Computed values

compound  space group  functional  remark  result
AsSiV  P4/nmm, tetragonal  r²SCAN  -  magnetic moment 0.00 μB per formula unit
ClLuO  R3̄m, rhombohedral  rev-vdW-DF2  -  magnetic moment per formula unit 0.00 μB
Hf₄N₁₄Zr₉  P3̄m1, trigonal  r²SCAN  -  total spin moment 0.00 μB/formula unit
LiFeSe2  P42/mcm  r2SCAN+rVV10  -  total magnetic moment 0.00 μB per formula unit
C₂CoLuO₆  R3̄, rhombohedral  r2SCAN+U  -  net magnetic moment 0.00 μB per formula unit
Zr3Au2C2  R-3m  r²SCAN  -  magnetic moment 0.00 μB/formula unit
FeGe2  I4/mcm  LDA  in its own antiferromagnetic order  total magnetic moment per formula unit 0.00 μB
Al₆CoFeRu₄  Amm2, orthorhombic  HSE06  not the ground state  magnetic moment 3.76 μB/formula unit
Cs2Pt(BrO3)6  R-3  r²SCAN  -  magnetic moment 0.00 μB/formula unit
Ag₂MnSSe₃  P6₃/mmc, hexagonal  r2SCAN+rVV10  -  total spin moment per formula unit 0.00 μB
AlCaLiN₂  Pmc2₁, orthorhombic  r²SCAN  -  magnetic moment per formula unit 0.00 μB
BZr  R3̄m, rhombohedral  r²SCAN  -  total spin moment 0.00 μB/formula unit
FeNiPt₂  P4/mmm, tetragonal  r2SCAN+rVV10  -  magnetic moment per formula unit 5.15 μB
Be₂Sc  P6/mmm, hexagonal  r²SCAN  -  net magnetic moment 0.00 μB per formula unit
Hf₃HgN  Cmcm, orthorhombic  r2SCAN+rVV10  -  net magnetic moment 0.00 μB/formula unit
Al₂La₂Si  Cmcm, orthorhombic  r²SCAN  -  net magnetic moment 0.49 μB/formula unit
In₅S₆Tl  P2₁/m, monoclinic  r²SCAN  -  total magnetic moment 0.00 μB per formula unit
CrPTe₃  C2/m, monoclinic  r²SCAN  other calculations of this phase find no net moment  magnetic moment 2.72 μB/formula unit
HoMn₂O₄  P2/m, monoclinic  r2SCAN+U  4f moments left out  net magnetic moment 0.00 μB per formula unit
CsSb  P3121  HSEsol  -  net moment per formula unit 0.00 μB
Nb2VSiN  Cmcm  r²SCAN  -  magnetic moment 0.00 μB per formula unit
CaHI  P4/nmm  rev-vdW-DF2  -  net magnetic moment 0.00 μB per formula unit
GaInS₄Zn  P3m1, trigonal  HSEsol  -  magnetic moment 0.00 μB/formula unit
BI₄Tl  I4̄, tetragonal  r²SCAN  -  total spin moment 0.00 μB per formula unit